Formula  Theory  Frenkel defect energy [eV]
Cd knocked out of AlP at +0.2% strain  DFT-PBEsol  4.73